Crystal, Space group, Functional, Remark, Result
KCaF3, Pm-3m, PBEsol, -, cell volume 85.34 Å³; number of atoms in the cell 5
Ag2Zn3Al2, C2/m, r2SCAN, -, cell volume (Z = 2) 222.9 Å³
KMgO6(O2), I-4c2, r2SCAN, -, cell volume (Z = 4) 569.2 Å³
Co2Cu5Ni, P2/m, HSE06, doubtful: the cell isn't fully relaxed, cell volume 96.84 Å³; number of atoms in the cell 8; volume per atom 12.11 Å³
In4PSb3, R3m, r2SCAN+SOC, -, cell volume (hexagonal axes) 785.8 Å³; number of formula units Z 3
Zn3SSe2, P3m1, PET-MAD-S 1.6+D3(BJ) (machine-learned potential), -, cell volume (Z = 1) 127.8 Å³
YFeNi4Se8, F-43m, MACE-MPA-0 (machine-learned potential), -, cell volume (Z = 4) 1164 Å³
TaHfMoRh, P4mm, optB88-vdW, -, cell volume 68.26 Å³; number of atoms in the cell 4
RbLi2F3, Immm, PBEsol, -, cell volume (Z = 2) 145.9 Å³
hawleyite (CdS), -, PBEsol, -, cell volume (Z = 4) 196.9 Å³; volume per atom 24.61 Å³
Cs2Hg6S7, P42nm, PBE+D3, -, cell volume (30 atoms) 827.7 Å³
MgGeZn2O4, Pm, MACE-MPA-0 (machine-learned potential), -, cell volume (8 atoms) 109.5 Å³
Ba4SO3, P-43m, HSE06, -, cell volume 233.7 Å³; number of atoms in the cell 8; volume per atom 29.21 Å³
GaSn2Bi, I-42d, LDA, -, cell volume (Z = 4) 517.6 Å³
Cs2KVF6, Fm-3m, PBEsol, -, cell volume (Z = 4) 726.3 Å³
L12 Pt3Sn, -, r2SCAN, -, cell volume (4 atoms) 65.23 Å³; volume per atom 16.31 Å³
NiO, P3m1, PBEsol, -, cell volume (10 atoms) 106.5 Å³
YLu3Zn4P4O4, Pm, MACE-MPA-0+D3(BJ) (machine-learned potential), -, cell volume 252.0 Å³; number of atoms in the cell 16; volume per atom 15.75 Å³
TaN, P63/mmc, r2SCAN, -, cell volume 42.97 Å³; number of formula units Z 2
InAlNSb, P3m1, r2SCAN, -, cell volume (Z = 1) 86.52 Å³; volume per atom 21.63 Å³
KNa3Cu2As2, Pm, HSE06, -, cell volume 184.9 Å³; number of atoms in the cell 8
Cs2LaYZn2Te6, C2/m, PET-OMat-S (machine-learned potential), -, cell volume 940.1 Å³; number of atoms in the cell 24
In8P3As4Sb, Pm, optB88-vdW, -, cell volume 473.6 Å³; number of atoms in the cell 16
C12H10Cl2N2, P-1, r2SCAN+rVV10, -, cell volume 514.3 Å³; number of formula units Z 2; volume per atom 9.890 Å³
Sr2Ir4GaGe3, P-4m2, r2SCAN, -, cell volume (10 atoms) 187.6 Å³
C10H4Cl2N2S, P-1, r2SCAN+rVV10, -, cell volume (Z = 2) 469.3 Å³
Te2O5, P21, HSE06, -, cell volume (14 atoms) 202.0 Å³
BaPdH3, P63/mmc, r2SCAN, -, cell volume 144.3 Å³; number of atoms in the cell 10
CrCu3, I4/mmm, r2SCAN+rVV10, -, cell volume 97.56 Å³; number of atoms in the cell 8
L12 TiPd3, Pm-3m, PET-OMat-S (machine-learned potential), -, cell volume (4 atoms) 60.36 Å³
TaNbNi, Fmmm, r2SCAN, -, cell volume 372.5 Å³; number of formula units Z 8; volume per atom 15.52 Å³
LaNiO3, Pnma, r2SCAN+U, -, cell volume (20 atoms) 227.8 Å³; volume per atom 11.39 Å³